Calculated properties

With HSE06, we obtain for Cs-site Ba in orthorhombic Cs(NH3)NH2 in Pnma (remark: further charges may be stable) a (+/0) defect level above the top of the valence band of 3.81 eV and a (+/0) defect level below the bottom of the conduction band of 0.12 eV.

With r²SCAN with HSE06 band edges, we obtain for As vacancy in Be2Ge2AsP3 in C2 a (+/0) defect level above the top of the valence band of 0.40 eV, a (+/0) defect level below the bottom of the conduction band of 1.08 eV, a (0/−) defect level above the top of the valence band of 0.91 eV and a (0/−) defect level below the bottom of the conduction band of 0.57 eV.

With r²SCAN with HSE06 band edges, we obtain for Cd-site Ni in monoclinic Ag2CdSiSe2S2 in C2 a (0/−) defect level above the top of the valence band of 1.23 eV and a (0/−) defect level below the bottom of the conduction band of 0.48 eV.

With r²SCAN with HSE06 band edges, we obtain for F on O's site in rutile TiO2 in P42/mnm (remark: further charges may be stable) a (+/0) defect level above the top of the valence band of 3.20 eV and a (+/0) defect level below the bottom of the conduction band of 0.18 eV.

With HSE06, we obtain for Ga-site Cu paired with the As vacancy in cubic GaAs a (+/−) defect level above the top of the valence band of 0.52 eV and a (+/−) defect level below the bottom of the conduction band of 0.83 eV.

With r²SCAN+rVV10 with HSE06 band edges, we obtain for Nd-site Mg in monoclinic Na3NdSc2Te6 in C2/m (remark: 4f levels left out) a (0/−) defect level above the top of the valence band of 0.02 eV and a (0/−) defect level below the bottom of the conduction band of 1.49 eV.

With HSE06, we obtain for the N vacancy in sinoite (Si2N2O) (remark: v_N(+3) can rearrange into a lower defect; v_N can rearrange into a lower defect) a (3+/+) defect level above the top of the valence band of 0.42 eV and a (3+/+) defect level below the bottom of the conduction band of 6.19 eV.

Calculations on P-site Si in triclinic CuP10 in P-1 (2i position, fractional coordinates 0.5, 0.63, 0.25) with r²SCAN+rVV10 with HSE06 band edges yield a (0/−) defect level above the top of the valence band of 0.43 eV and a (0/−) defect level below the bottom of the conduction band of 1.24 eV.